DFT results

formula & space group & theory & remark & result \\
\hline
ScHfIrCo & F$\bar{4}$3m & TASK & - & net magnetic moment per formula unit 1.05 μB \\
Cs$_6$Sb$_2$Se$_7$ & P2$_1$ & HSE06+D3 & - & total magnetic moment 0.00 μB per formula unit \\
CaNi$_3$ & R$\bar{3}$m & r2SCAN meta-GGA & doubtful & total magnetic moment 0.92 μB/formula unit \\
LiPbNiF$_6$ & P$\bar{3}$1c & PBE+U & another spin order may be lower & total magnetic moment 1.19 μB/formula unit \\